Li2WCl6 (P-1) by r2SCAN+U => unit cell volume 213.9 Å³, number of atoms in the cell 9
Ba2Bi2O5 (P-3) by r2SCAN+rVV10 => unit cell volume (Z = 6) 1461 Å³, volume per atom 27.05 Å³
CrNbO4 (chromium niobate) (I4_1md) by DFT (PBE) => unit cell volume 265.6 Å³, number of formula units Z 4, volume per atom 11.07 Å³
IrCuZnGa (I-4m2) by DFT-LDA => unit cell volume (8 atoms) 102.4 Å³
Hf2Ir5AlB2 (P4/mbm) by DFT (PBE) => unit cell volume 276.2 Å³, number of formula units Z 2
TiGaAl (I4_1/amd) by r2SCAN meta-GGA => unit cell volume (Z = 8) 373.7 Å³
MnPtCd (Imm2) by r2SCAN meta-GGA => unit cell volume (6 atoms) 99.48 Å³
ferroelectric LN (R3c) by DFT (PBEsol) => unit cell volume (hexagonal axes) 314.5 Å³, number of atoms in the cell 30
Cd3ZnSe4 (Cmmm) by PET-MAD-S 1.6 (machine-learned potential) => unit cell volume 356.4 Å³, number of atoms in the cell 16
Pt2Se3 (R-3m) by r2SCAN+rVV10 => unit cell volume (hexagonal axes) 607.5 Å³, number of formula units Z 6
C54-titanium disilicide by WC => unit cell volume (Z = 8) 334.1 Å³
Cs2ScAlC4O12 (P-1) by SevenNet-0 (machine-learned potential) => unit cell volume (Z = 1) 296.4 Å³, volume per atom 14.82 Å³
BiSc6Te5 (C2/m) by r2SCAN+rVV10 => unit cell volume 611.8 Å³, number of formula units Z 2, volume per atom 25.49 Å³
Ti4CoAl3 (Cm) by HSE06 hybrid DFT => unit cell volume (16 atoms) 244.8 Å³
LuAl7C32N16H32Br24 (C2) by r2SCAN+D4 => unit cell volume 3510 Å³, number of formula units Z 2
FrRb2TaO4 (I-42m) by r2SCAN meta-GGA => unit cell volume 382.4 Å³, number of atoms in the cell 16